SrZnAsF (No. 129) was studied in DFT-PBEsol, where its C33 equals 79.67 GPa, its C44 equals 31.95 GPa and its longitudinal sound velocity vl (polycrystalline) equals 4.349 km/s.